r²SCAN gives Y-124 (Ba2YCu4O8) in Cmmm a worst-axis resistivity scaling figure of merit ρ_0 × λ of 703 ×10⁻¹⁶ Ω m².
r²SCAN predicts that Ti5Ta2Nb4 in C2/m has a worst-axis resistivity scaling figure of merit ρ_0 × λ of 19.3 ×10⁻¹⁶ Ω m².
r²SCAN predicts that La13Ag2 in P-1 has a worst-axis resistivity scaling figure of merit ρ_0 × λ of 39.7 ×10⁻¹⁶ Ω m².
r²SCAN predicts that CaZn2Al2 in P4/nmm has a worst-axis resistivity scaling figure of merit ρ_0 × λ of 13.5 ×10⁻¹⁶ Ω m².